Computed values

With PBEsol+U+D4, we obtain for ZnHgS2 (P3m1, #156) an elastic constant C33 of 132.7 GPa, an elastic constant C44 of 18.40 GPa, a Poisson's ratio (Hill average) of 0.361, a longitudinal speed of sound in a polycrystal of 3.950 km/s, a transverse speed of sound in a polycrystal of 1.842 km/s and an elastic Debye temperature of 221.0 K.
With HSE06, we obtain for Nb4Mn (I4/m, #87) an elastic constant C33 of 295.7 GPa, an elastic constant C44 of 48.71 GPa, a Poisson's ratio (Hill average) of 0.395, a longitudinal speed of sound in a polycrystal of 5.399 km/s, a transverse speed of sound in a polycrystal of 2.254 km/s and an elastic Debye temperature of 298.3 K.
With PBEsol, we obtain for Mg2Zn3S4Se (I-4m2, #119) an elastic constant C33 of 90.82 GPa, an elastic constant C44 of 29.33 GPa, a Poisson's ratio (Hill average) of 0.339, a longitudinal speed of sound in a polycrystal of 5.273 km/s, a transverse speed of sound in a polycrystal of 2.604 km/s and an elastic Debye temperature of 315.0 K.
Calculations on NbWMoS6 (P3m1, #156) with r²SCAN+rVV10 yield an elastic constant C33 of 49.06 GPa, an elastic constant C44 of 15.50 GPa and a Poisson's ratio (Hill average) of 0.232.
With vdW-DF2, we obtain for orthorhombic dinickel silicide (remark: it relaxed far from the starting structure) an elastic constant C33 of 249 GPa, an elastic constant C44 of 52.1 GPa and an elastic constant C66 of 76.1 GPa.
With LDA+U, we obtain for SrV2PdSe8 (P-3, #147) an elastic constant C33 of 67.29 GPa, an elastic constant C44 of 20.34 GPa, a Poisson's ratio (Hill average) of 0.356, a longitudinal speed of sound in a polycrystal of 3.504 km/s, a transverse speed of sound in a polycrystal of 1.655 km/s and an elastic Debye temperature of 195.1 K.
With revPBE+D3, we obtain for BaMnF4 (Cmc21) an elastic constant C33 of 64.7 GPa, an elastic constant C44 of 14.3 GPa and an elastic constant C66 of 19.4 GPa.
With PBEsol, we obtain for Ga2Al2N3P (P3m1, #156) an elastic constant C33 of 282.9 GPa, an elastic constant C44 of 68.38 GPa, a Poisson's ratio (Hill average) of 0.279, a Vickers hardness (empirical estimate) of 11.65 GPa, a longitudinal speed of sound in a polycrystal of 7.622 km/s and a transverse speed of sound in a polycrystal of 4.219 km/s.
Calculations on helvite (Be3Mn4Si3O12S) with optB88-vdW yield an elastic constant C33 of 160 GPa, an elastic constant C44 of 51.5 GPa and an elastic constant C66 of 51.5 GPa.
Calculations on Ta4SiC2Sb (P-6m2) with PBEsol yield an elastic constant C33 of 316.3 GPa, an elastic constant C44 of 147.3 GPa, a Poisson's ratio (Hill average) of 0.315, a longitudinal speed of sound in a polycrystal of 5.134 km/s, a transverse speed of sound in a polycrystal of 2.668 km/s and an elastic Debye temperature of 364.8 K.
With PBEsol, we obtain for Ca2CuAl7 (P4mm, #99) an elastic constant C33 of 143.0 GPa, an elastic constant C44 of 52.72 GPa, a Poisson's ratio (Hill average) of 0.230, a longitudinal speed of sound in a polycrystal of 6.698 km/s, a transverse speed of sound in a polycrystal of 3.966 km/s and an elastic Debye temperature of 485.9 K.
Calculations on MgZnSe2 (I-42d) with r2SCAN yield an elastic constant C33 of 73.28 GPa, an elastic constant C44 of 32.56 GPa, a Poisson's ratio (Hill average) of 0.325, a longitudinal speed of sound in a polycrystal of 4.550 km/s, a transverse speed of sound in a polycrystal of 2.317 km/s and an elastic Debye temperature of 266.4 K.
Calculations on B4 magnesium sulfide with BLYP+U yield an elastic constant C33 of 84.92 GPa, an elastic constant C44 of 20.46 GPa, a Poisson's ratio (Hill average) of 0.313, a longitudinal speed of sound in a polycrystal of 6.427 km/s, a transverse speed of sound in a polycrystal of 3.353 km/s and an elastic Debye temperature of 388.6 K.
Calculations on Mg2HgZnS4 (I-42m) with WC yield an elastic constant C33 of 73.59 GPa, an elastic constant C44 of 27.16 GPa, a highest zone-centre vibration of the computed cell of 358.1 cm⁻¹, a Poisson's ratio (Hill average) of 0.362, a longitudinal speed of sound in a polycrystal of 4.705 km/s and a transverse speed of sound in a polycrystal of 2.185 km/s.
Calculations on Ca4PtAu (P4/mmm) with vdW-DF-C09 yield an elastic constant C33 of 87.70 GPa, an elastic constant C44 of 6.33 GPa, a Poisson's ratio (Hill average) of 0.371, a longitudinal speed of sound in a polycrystal of 3.442 km/s, a transverse speed of sound in a polycrystal of 1.559 km/s and an elastic Debye temperature of 171.0 K.
Calculations on AgCuSn (I4/mmm, #139) with LDA yield an elastic constant C33 of 184.5 GPa, an elastic constant C44 of 12.50 GPa, a Poisson's ratio (Hill average) of 0.397, a longitudinal speed of sound in a polycrystal of 3.746 km/s, a transverse speed of sound in a polycrystal of 1.550 km/s and an elastic Debye temperature of 202.3 K.
Calculations on rock salt sodium bromide (Fm-3m, #225) with PBE+D3 yield an elastic constant C33 of 51.8 GPa, an elastic constant C44 of 10.0 GPa and an elastic constant C66 of 10.0 GPa. As measured, it has a C44 of 9.9 GPa (NaCl structure, single crystal, 298 K, adiabatic, ultrasonic).
Calculations on BaTiSi3O9 (P-6c2, #188) with BLYP yield an elastic constant C33 of 199 GPa, an elastic constant C44 of 53.6 GPa and an elastic constant C66 of 57.1 GPa.
With HSEsol, we obtain for Gd3Ga5O12 garnet an elastic constant C33 of 301 GPa, an elastic constant C44 of 93.1 GPa and an elastic constant C66 of 93.1 GPa. Experiment gives it a C44 of 90.3 GPa (garnet, single crystal, 293 K).
Calculations on AlB2-type tantalum diboride with revPBE+D3 yield an elastic constant C33 of 476 GPa, an elastic constant C44 of 244 GPa and an elastic constant C66 of 255 GPa.
With HSE06, we obtain for SrCa2TeO6 (R-3) an elastic constant C33 of 180.8 GPa, an elastic constant C44 of 54.89 GPa, a Poisson's ratio (Hill average) of 0.269, a longitudinal speed of sound in a polycrystal of 6.363 km/s, a transverse speed of sound in a polycrystal of 3.576 km/s and an elastic Debye temperature of 488.4 K.
With PBEsol, we obtain for HfMoSi (P-62m, #189) an elastic constant C33 of 262.0 GPa, an elastic constant C44 of 118.0 GPa, a Poisson's ratio (Hill average) of 0.290, a longitudinal speed of sound in a polycrystal of 5.585 km/s, a transverse speed of sound in a polycrystal of 3.038 km/s and an elastic Debye temperature of 399.3 K.
Calculations on calcium hexaboride (CaB6) (Pm-3m, #221) with vdW-DF3-opt2 yield an elastic constant C33 of 443 GPa, an elastic constant C44 of 39.6 GPa and an elastic constant C66 of 39.6 GPa.